Task: estimate the r²SCAN+rVV10 with HSE06 band edges result for Sb vacancy in stibnite Sb2S3 [Pnma] (site 4c at 0.03 0.25 0.17, in the growth that favours it most) (remark: further charges may be stable).
Answer: formation energy with the Fermi level at midgap 0.41 eV

Task: estimate the r²SCAN with HSE06 band edges result for S on Se's site in Zn5Se4S [R3m] (site 3a at 0 0 0.95, in the growth that favours it most).
Answer: formation energy with the Fermi level at midgap 0.08 eV

Task: estimate the r²SCAN with HSE06 band edges result for H at an interstitial site in Cu2Mg2Sr3As4 [P-3m1] (growth conditions giving the lowest defect formation energy).
Answer: formation energy with the Fermi level at midgap 0.72 eV

Task: estimate the r²SCAN with HSE06 band edges result for In on Sn's site in Sn2O(SO4) [P-421c] (site 8e at 0.02 0.29 0.76, in the growth that favours it most).
Answer: formation energy with the Fermi level at midgap 1.21 eV

Q: What does r²SCAN with HSE06 band edges give for a Li-on-Ca substitution in Sr6CaHfB6O18 [R-3] (growth conditions giving the lowest defect formation energy) (remark: further charges may be stable)?
A: The formation energy with the Fermi level at midgap is 0.23 eV.

Task: estimate the r²SCAN+rVV10 with HSE06 band edges result for K on Li's site in K2LiInAs2 [Cmce] (in the growth that favours it most).
Answer: formation energy with the Fermi level at midgap 0.85 eV

Task: estimate the r²SCAN+rVV10 with HSE06 band edges result for Te on Pb's site in rock-salt PbTe [Fm-3m] (in the growth that favours it most) (remark: further charges may be stable).
Answer: formation energy with the Fermi level at midgap 1.04 eV

Task: estimate the r²SCAN with HSE06 band edges result for interstitial Sc in ScInS2 [R-3m] (in the growth that favours it most) (remark: further charges may be stable).
Answer: formation energy with the Fermi level at midgap 2.33 eV

Q: What does r²SCAN with HSE06 band edges give for a vanadium-on-Al substitution in cubic aluminum arsenide (growth conditions giving the lowest defect formation energy)?
A: The formation energy with the Fermi level at midgap is 1.25 eV.

Task: estimate the r²SCAN+rVV10 with HSE06 band edges result for H at an interstitial site in Mg3Se2S [Cc] (growth conditions giving the lowest defect formation energy).
Answer: formation energy with the Fermi level at midgap 2.10 eV

Task: estimate the r²SCAN with HSE06 band edges result for O vacancy in Na2Ba2UO2S4 [P-1] (in the growth that favours it most) (remark: further charges may be stable).
Answer: formation energy with the Fermi level at midgap 1.40 eV

Task: estimate the r²SCAN+rVV10 with HSE06 band edges result for a S-on-As substitution in zinc blende indium arsenide [F-43m] (growth conditions giving the lowest defect formation energy) (remark: further charges may be stable).
Answer: formation energy with the Fermi level at midgap -0.13 eV

Q: What does r²SCAN with HSE06 band edges give for As on Sb's site in TaRuSb [F-43m] (in the growth that favours it most)?
A: The formation energy with the Fermi level at midgap is 0.23 eV.

Q: What does r²SCAN with HSE06 band edges give for a vacant Ge site in argutite (germanium dioxide) (growth conditions giving the lowest defect formation energy)?
A: The formation energy with the Fermi level at midgap is 8.36 eV.

Q: What does r²SCAN with HSE06 band edges give for a La-on-Ca substitution in cotunnite-type calcium fluoride (growth conditions giving the lowest defect formation energy) (remark: further charges may be stable)?
A: The formation energy with the Fermi level at midgap is -2.06 eV.

Q: What does r²SCAN+rVV10 with HSE06 band edges give for H at an interstitial site in CuP2Se [Pbca] (growth conditions giving the lowest defect formation energy)?
A: The formation energy with the Fermi level at midgap is 1.58 eV.